Computed values

InAlPSb (space group P2_1/m) was studied in OFR2, where its volume of the conventional unit cell (8 atoms) equals 180.5 Å³.
SrPt2ZnAl (space group I-4m2) was studied in DFT (PBEsol), where its unit cell volume (Z = 2) equals 193.5 Å³.
Within r2SCAN+rVV10, Ba5SnBr6 (space group C2/m) is found to have a volume of the conventional unit cell (Z = 2) of 1089 Å³.
B2 TiCo (space group Pm-3m) was studied in PET-OMATPES (a learned potential that was trained on r2SCAN), at its own relaxed structure and not DFT's, where its unit cell volume (2 atoms) equals 26.64 Å³ and its volume per atom equals 13.32 Å³.
LaV2O6 (space group C2/m) was studied in r2SCAN meta-GGA, where its unit cell volume (Z = 2) equals 272.5 Å³ and its volume per atom equals 15.14 Å³.
K2PtAs2 (space group Cmcm) was studied in r2SCAN meta-GGA, where its unit-cell volume (Z = 4) equals 604.6 Å³.
Within SevenNet-0 (machine-learned potential), Co5Ni3 (space group Cmmm) is found to have a unit cell volume (16 atoms) of 173.1 Å³ and a volume per atom of 10.82 Å³.
Within DFT (PBE), B6P2O11 (space group C2) is found to have a cell volume (Z = 2) of 821.6 Å³ and a volume per atom of 21.62 Å³.
Within r2SCAN+rVV10, Ti2WNi (space group P4/mmm) is found to have a volume of the conventional unit cell of 58.25 Å³ and a number of formula units Z of 1.
LaIr2P (space group Cmcm) was studied in r2SCAN meta-GGA, where its cell volume equals 294.6 Å³ and its number of atoms in the cell equals 16.
Within r2SCAN+rVV10, (NF3)(CF4) (space group P2_1/m) is found to have a unit-cell volume (18 atoms) of 232.9 Å³ and a volume per atom of 12.94 Å³.
Within r2SCAN+D3(BJ), Pd3Te4 (space group C2/m) is found to have a unit cell volume of 323.7 Å³ and a number of atoms in the cell of 14.
SmPd2Ga (space group Pnma) was studied in r2SCAN meta-GGA, where its unit-cell volume equals 300.0 Å³ and its number of formula units Z equals 4.
ZrPdIn2 (space group P4/mmm) was studied in DFT (PBEsol), where its volume of the unit cell equals 76.67 Å³, its number of atoms in the cell equals 4 and its volume per atom equals 19.17 Å³.
Within PBE+U, Rb2FeP2O7 (space group P-421m) is found to have a conventional cell volume (24 atoms) of 405.8 Å³ and a volume per atom of 16.91 Å³.
Within DFT (PBE), In (space group Pm-3m) is found to have a volume of the conventional unit cell (1 atom) of 29.22 Å³.
LiLaBi2O7 (space group I-4m2) was studied in DFT-LDA, where its cell volume equals 318.8 Å³ and its number of atoms in the cell equals 22.
Tl2Zr3S6 (space group C2/m) was studied in r2SCAN meta-GGA, where its cell volume (Z = 2) equals 542.1 Å³.
Within SevenNet-0 (machine-learned potential), K2NbVS4 (space group P-6m2) is found to have a unit cell volume of 161.4 Å³ and a number of formula units Z of 1.
Within PET-OMat-S (machine-learned potential), FeCo2BSn (space group P4/mmm) is found to have a unit-cell volume of 58.09 Å³ and a number of formula units Z of 1.
La2Co6Al27 (space group R-3m) was studied in r2SCAN meta-GGA, where its unit-cell volume (hexagonal axes, Z = 3) equals 1835 Å³ and its volume per atom equals 17.48 Å³.
Within r2SCAN meta-GGA, HfNb3Mn4Fe2Si2 (space group Cm) is found to have a unit cell volume of 331.4 Å³ and a number of formula units Z of 2.
ε-In2S3 was studied in WC, where its unit cell volume (hexagonal axes) equals 672.7 Å³, its number of atoms in the cell equals 30 and its volume per atom equals 22.42 Å³.
Within DFT (PBEsol), HfRhNiZn (space group I-4m2) is found to have a unit cell volume (8 atoms) of 113.6 Å³.
CuPt-ordered GaInAs2 (space group R3m) was studied in MACE-MPA-0 (machine-learned potential), where its conventional cell volume (hexagonal axes) equals 321.9 Å³ and its number of atoms in the cell equals 12.
MgMnPt2 (space group Cmmm) was studied in r2SCAN meta-GGA, where its unit cell volume equals 120.9 Å³, its number of atoms in the cell equals 8 and its volume per atom equals 15.11 Å³.
Within r2SCAN+D3(BJ), TiCu5 (space group F-43m) is found to have a unit cell volume of 293.1 Å³ and a number of formula units Z of 4.
Within rVV10, C3Cl3N3 (space group C2/c) is found to have a unit cell volume (Z = 4) of 599.3 Å³ and a volume per atom of 16.65 Å³.
Within r2SCAN meta-GGA, BaPbAl4O2(BO3)4 (space group P-1) is found to have a unit-cell volume of 618.2 Å³ and a number of atoms in the cell of 48.
ScHf4N4 (space group I4/m) was studied in r2SCAN meta-GGA, where its cell volume (Z = 2) equals 232.2 Å³.
Within DFT (PBEsol), HfTi3O8 (space group I-42m) is found to have a volume of the conventional unit cell of 240.5 Å³ and a number of formula units Z of 2.
Within r2SCAN meta-GGA, FeNi3Ir2 (space group P-1) is found to have a volume of the unit cell of 145.9 Å³ and a number of atoms in the cell of 12.